According to r²SCAN+rVV10, Bi5Ba8S [I-4, #82] (remark: metallic, and in good metals electrons carry most of the heat) has a Pugh's ductility index (B/G) of 1.95, a longitudinal speed of sound of 2.69 km/s, a transverse sound velocity of 1.48 km/s, a vm of 1.65 km/s, a Debye temperature θD of 143 K and a minimum lattice thermal conductivity κ_min of 0.27 W/(m·K).
At the r²SCAN level, Zn9Cu3Ti [C2/m, #12] shows a g(EF) of 0.35 per eV per atom.
At the r²SCAN level, Mn3LaO4 [Pm-3n, #223] shows an average volume per atom of 12.7 A^3/atom.
According to HSE, ordered Sn0.5Ge0.25Si0.25 [Pmm2, #25] has a calculated bandgap of 0.00 eV.
According to r²SCAN+U, Ti2MnGeO6 [R3, #146] has a hull distance of 142 meV per atom and a mass density of 4.53 g/cm3.
According to r²SCAN with HSE06's shift, amorphous Ta0.5Bi0.26Al0.14W0.1O2.15 (remark: a learned potential made the glass) has a calculated Tauc gap energy ET of 4.226 eV and a RI at 633 nm of 2.069.
According to r²SCAN+rVV10, ordered W0.25Mo0.75Te1.5Se0.5 [P-6m2, #187] has a me* (DOS) of 0.94 m₀, a NC (300 K) of 2.3e+19 per cm³, a spacing of the two lowest CBs of 0.69 eV, an effective mass (holes) of 1.2 m₀, a hole density-of-states effective mass of 2.1 m₀ and an effective density of states at the valence band edge at 300 K of 7.4e+19 per cm³.
At the r²SCAN level, NiLa2Si [Amm2, #38] shows a ΔHf of -0.57 eV/atom.
According to r²SCAN, RhHgTeO6 [C2/c, #15] has a hull distance of 30 meV per atom, a cohesive energy per atom of 3.64 eV/atom, a mass density of 7.58 g/cm3 and a formation energy E_f calculated with spin–orbit coupling (SOC) of -0.827 eV/atom.
According to r²SCAN, the GaBa4O(010) surface [P21/m, #11] (terminated by Ba over Ba2GaO) has an electron work function of 2.05 eV.
According to r²SCAN+rVV10 with HSE06 band edges, Eu on Al's site in AlSb [F-43m] has a number of singly occupied orbitals in the +1 charge state of 7, a number of singly occupied orbitals in the 0 charge state of 6 and a number of singly occupied orbitals in the -1 charge state of 7.
According to PET-OMAD-S (machine-learned potential), AsVO4 [I41/amd, #141] has a lowest optical phonon frequency at Γ (imaginary shown as negative) of -228.8 1/cm.
According to r²SCAN+rVV10, BeZnTe2 [I-42d, #122] (at 600 kelvin) has a lattice thermal conductivity along the a axis within a single 100 nm grain of 4.0 W/(m·K), a κL ∥ b (within one 100 nm grain) of 4.0 W/(m·K) and a lattice thermal conductivity κL of an individual 100 nm crystallite along the c axis of 3.4 W/(m·K).
At the r²SCAN level, Mg12Ba [I4/mmm, #139] shows a n(Ba 5p) per atom summed over filled states of 6.0 and a Ba 5p-band center vs. EF (occupied states) of -13.68 eV.
At the r²SCAN level, Sn7Co2Ba3 [Cmmm, #65] shows a n(Ba 5p) per atom summed over filled states of 6.0, a Ba 5p-band center vs. EF (occupied states) of -13.42 eV, a n(Co 3d) per atom summed over filled states of 7.9, a Co 3d-band center vs. EF (occupied states) of -1.95 eV, a n(Sn 5s) per atom summed over filled states of 1.6 and a Sn 5s-band center vs. EF (occupied states) of -7.04 eV.
Measurements on Fe2Nb (C14, P63/mmc) find a formation enthalpy of -61.4 kJ/mol. At the a learned potential, on a structure that the potential relaxed and DFT didn't level, Fe2Nb [Imma, #74] shows a volume of the MLFF-optimized structure without DFT optimization of 13.48 A^3/atom, a MLIP formation energy (MLIP-relaxed structure, no DFT relaxation) of 0.195 eV/atom and a MLP-predicted formation energy with respect to competing phases for a structure relaxed by the MLP only, without DFT of 253 meV per atom.